Calculated properties

HSE06 predicts that the C-Cl pair (CO–ClO) in monoclinic gallia (remark: C_O–Cl_O(+5) may not be converged; the host may rearrange around C_O–Cl_O(+5)) has a total magnetisation (charge state +5) of 0 μB. RPBE gives a (001)-oriented tetragonal Ti2NbPd surface [P4/mmm] a RPBE adsorption energy of H of -0.67 eV, a RPBE adsorption energy of N of -2.81 eV and a difference in energy of adsorption (H minus N) at the GGA-RPBE level of 2.14 eV. r²SCAN+D3(BJ) gives a free-standing 2D crystal of orthorhombic SrThBr6 [Pmma] (layer number N = 1) a cleavage energy Ecl of 0.23 J m-2. LDA predicts that orthorhombic RbBa2TaO5 [Immm] (under biaxial strain of +0.8% in the (010) plane) has a computed bandgap energy of 3.10 eV. r2SCAN gives cubic YAg3Ti4O12 [Im-3] a T_MFA of 95 K, a Curie–Weiss temperature of 95 K and a bandwidth of the spin-wave dispersion of 102 meV. r2SCAN predicts that tetragonal GeSiO4 [P-421m] has a conduction-band effective mass of 0.37 m0. r2SCAN predicts that V6WMo5 [Immm] has a bulk modulus B0 of 240 GPa. HSE06+D3 predicts that zinc-blende BeSe [F-43m] has a total magnetic moment per atom of 0.00 μB per atom. r2SCAN predicts that monoclinic Pd3Bi2Sb2 [C2/m] has a nearest-neighbour bond length d(Pd–Sb) of 2.72 Å and a nearest-neighbour bond length d(Pd–Bi) of 2.78 Å. r2SCAN gives orthorhombic Sc3S [Cmcm] a mean atomic volume of 20.0 Å³ per atom. r2SCAN predicts that monoclinic Sc2Fe2Si2C [C2/m] has an inverse absorption coefficient α⁻¹ at 30.4 nm from time-dependent density functional theory of 9.1 nm, an inverse absorption coefficient α⁻¹ at 58.4 nm from time-dependent density functional theory of 17.9 nm, a TD-DFT reflectivity R at λ = 30.4 nm of 2.51 % and a TD-DFT reflectivity R at λ = 58.4 nm of 8.3 %. PBEsol+DMFT at 600 K with a fixed double counting, paramagnetic gives Ti5Mo3Fe11 [P-6m2] (double counting: fixed, bands: pbesol, kelvin: 600) an energy gap from paramagnetic DMFT of 0.0 eV, a mass enhancement m*/m from DFT+DMFT of 1.90, a γ_DMFT per f.u. of 175.4 mJ/(mol K²), a maximum persistent local moment μ_loc (one Cartesian component, paramagnetic DMFT) of 0.85 μB and a largest unscreened (instantaneous) local moment along one axis within DMFT of 1.99 μB. r2SCAN predicts that tetragonal MgIr4ZnGa2 [P4/mmm] has an ε″ (interband, 3 eV) of 13 and an ε″ (interband, 5 eV) of 6.1. r²SCAN+rVV10 predicts that Sb(0001) (R-3m) deposited on BaF2(111) (Fm-3m) has a shortest distance across the interface of 3.45 Å and a potential step due to the interface dipole of 0.262 eV. r2SCAN predicts that AgInS2 [Pna21] has a C11 of 77.2 GPa, a C12 of 49.8 GPa, a C13 of 44.4 GPa, a C22 of 77.0 GPa, a C23 of 45.1 GPa and a C33 of 92.7 GPa. r2SCAN predicts that Ti6Nb3Pd [P21/m] has a computed bandgap energy of 0.00 eV. HSE06 gives Sr3RuO6 [P1] a computed bandgap energy of 0.53 eV. HSE06 gives BaAl2GeS6 [P1] a high-frequency dielectric constant of 4.74, a refraction index of 2.18, a birefringence magnitude of 0.065, a reflectance R (hν < Eg) of 0.137 and an αel of 31.2 Å³ per formula unit. SOGGA gives trigonal InAl5As4Bi2 [P3m1] a computed bandgap energy of 0.00 eV. r²SCAN with HSE06 band edges predicts that Sr on Ge(001) has a φBn of 0.11 eV and a φBp of 0.55 eV. r²SCAN+rVV10 predicts that monoclinic Rb2YBiSe4 [P2/m] (T = 600 K) has a median mean free path Λ of thermal energy carriers of 8.3 nm, a median speed of heat-carrying phonons of 1.7 km s⁻¹ and a median lifetime of the phonons responsible for heat conduction of 4.5 ps. r2SCAN predicts that a (11-20)-oriented hexagonal calcium chloride hydroxide surface [P63mc] (CaOHCl termination above CaOHCl) has a specific surface energy of 0.57 J m-2. GAM gives tetragonal CdHg2ZnTe4 [P-4m2] (under biaxial strain of +1% in the (110) plane) a lowest ω_opt(Γ) (< 0 if imaginary) of 15.25 cm^-1. r2SCAN predicts that Sc4Ga6Al7 [Im-3m] has a bulk modulus B0 of 88 GPa. r2SCAN gives Sb3O7 [Imma] an ε″ (interband, 3 eV) of 2.3 and an ε″ (interband, 5 eV) of 1.8. r²SCAN with spin–orbit coupling predicts that electron transport in orthorhombic AgNb3O8 [Ibam] has a thermoelectric power (TEP) at 300 K with doping of 1e+18 per cubic centimetre of -615 μV/K, a thermoelectric power (TEP) at 300 K with doping of 1e+19 per cubic centimetre of -417 μV/K, a thermoelectric power (TEP) at 300 K with doping of 1e+20 per cubic centimetre of -221 μV/K and a thermoelectric power (TEP) at 300 K with doping of 1e+21 per cubic centimetre of -62 μV/K. r2SCAN predicts that cubic BaNbO3 has a Tc assuming an effective Coulomb repulsion μ* of 0.10 of 0.00 K and a Tc assuming an effective Coulomb repulsion μ* of 0.16 of 0.00 K. r2SCAN gives delafossite CuRhO2 [R-3m] (T = 600 K) a third-order anharmonic force in classically sampled thermal configurations as a percent of the harmonic force of 21, a 100 × τ_4ph⁻¹/τ_total⁻¹ for heat-carrying modes of 28 and a coherence contribution to lattice thermal conductivity in percent of 0.00. r2SCAN predicts that the (100) surface of Ba2Gd2O5 [P4mm] (ending in Ba2O2 over Gd2O3 and, on the other side, ending in Gd2O3 over Ba2O2) has a mean specific surface energy of 0.70 J m-2 and an average of the principal surface stresses (mean of both faces, tension positive) of 0.4 N/m. r²SCAN+U predicts that monoclinic Sr4LaMn5O13 [P2/m] has a total magnetic moment per atom of 0.52 μB per atom. PBEsol predicts that tetragonal IrRu8 [I4/mmm] has a mean atomic volume of 13.4 Å³ per atom. r2SCAN predicts that tetragonal Sc2Co [I4/mmm] has an ε″ (interband, 3 eV) of 12 and an ε″ (interband, 5 eV) of 7.7.